DFT results

B<sub>2</sub>CS (I-42d, tetragonal) | HLE16 | calculated E<sub>g</sub>^dir 2.159 eV